Calculated properties

## Co2P2O7 in P21/c
hybrid DFT (HSE06) results
sizes of the largest moments within atomic spheres (Co): 2.63 μB

## FeAlBr6 in Cm
hybrid DFT (HSE06) results
sizes of the largest moments within atomic spheres (Fe): 3.88 μB
sizes of the largest moments within atomic spheres (Br): 0.19 μB